Computed values

monoclinic AlCoLa$_{3}$ [C2/m, monoclinic] by r2SCAN → unit cell volume (Z = 4) 551.8 Å³